First-principles data

formula, symmetry, functional, result
CsCuScTe3, No. 11, r²SCAN+rVV10, unit cell volume (12 atoms) 396.5 Å³; volume per atom 33.04 Å³
Sc2AgGa2, No. 127, HISS, conventional cell volume 190.0 Å³; number of atoms in the cell 10
SrMn3Al9, No. 12, r²SCAN, conventional cell volume 431.9 Å³; number of formula units Z 2
ZnCu7, No. 225, r²SCAN, unit-cell volume 377.4 Å³; number of formula units Z 4
cubic dicalcium germanide, -, PET-OMAD-S (machine-learned potential), cell volume V (Z = 4) 359.7 Å³; volume per atom 29.98 Å³
MnFeAl2, No. 123, GGA-PBEsol, unit cell volume 48.07 Å³; number of atoms in the cell 4
NaNi4Sb12, No. 204, PET-OMat-S (machine-learned potential), unit cell volume 800.5 Å³; number of formula units Z 2
AlNb3O8, No. 115, r²SCAN, volume of the unit cell (Z = 1) 148.4 Å³
NaCdAs, No. 62, HSE06+D3, cell volume V (12 atoms) 254.6 Å³; volume per atom 21.22 Å³
CSi5, No. 156, PET-OMat-S (machine-learned potential), cell volume (6 atoms) 101.1 Å³
Li2YAlSe2S2, C2, MACE-MPA-0 (machine-learned potential), cell volume 391.2 Å³; number of atoms in the cell 16
Mn24GeSi7O32F16, Cm, r²SCAN+U, volume of the unit cell 1942 Å³; number of atoms in the cell 160